{"compound": "alpha-Al2O3", "space_group": "R-3c", "system": "Zn on Al's site next to interstitial H", "method": "PBE0", "(+2/+1) defect level above the top of the valence band [eV]": 0.75, "(+1/0) defect level above the top of the valence band [eV]": 0.93, "(0/-2) defect level above the top of the valence band [eV]": 6.42}
{"compound": "Th₃As₄", "space_group": "Pnma", "method": "Boltzmann equation in r2SCAN", "proportion of κL due to wave-like phonon tunnelling at 300 K (Boltzmann equation, r2SCAN) [%]": 9.64, "mean relative phonon linewidth at 300 K (BTE, r2SCAN) [%]": 1.53}